compound & space group & theory & onset of direct absorption at 1 per μm [eV] & calculated onset above band gap [eV] & onset of direct absorption at 10 per μm [eV] & direct absorption at 589 nm [per μm] & efficiency of an ideal solar cell 0.5 μm thick by direct absorption [%] \\
\hline
triclinic Ba₂V₂O₇ & P-1, triclinic & r²SCAN shifted to the HSE06 gap & 5.20 & 0.05 & 5.31 & 0.00 & 0.0 \\
rhombohedral RbK₂Mg₃H₉ & R-3m, rhombohedral & r²SCAN shifted to the HSE06 gap & 4.96 & 1.09 & 5.69 & 0.00 & 0.0 \\
monoclinic CaHfSi₂O₇ & C2, monoclinic & r²SCAN shifted to the HSE06 gap & 7.34 & 0.39 & 7.60 & 0.00 & 0.0 \\
monoclinic TlZnInCl₄ & P2₁/m, monoclinic & r²SCAN+rVV10 shifted to the HSE06 gap & 4.10 & 0.20 & 4.48 & 0.00 & 0.0 \\
trigonal FrAsTeO₆ & P312, trigonal & r²SCAN shifted to the HSE06 gap & 5.27 & 0.65 & 5.57 & 0.00 & 0.0 \\
C2H6O2S & Cmcm & r²SCAN+rVV10 shifted to the HSE06 gap & 8.07 & 0.08 & 8.59 & 0.00 & 0.0 \\
Li2CaAt4 & C2/m & r²SCAN+rVV10 shifted to the HSE06 gap & 3.69 & 0.12 & 4.45 & 0.00 & 0.7 \\
vuagnatite (CaAlSiO₄(OH)) & - & r²SCAN shifted to the HSE06 gap & 7.77 & 0.41 & 8.65 & 0.00 & 0.0 \\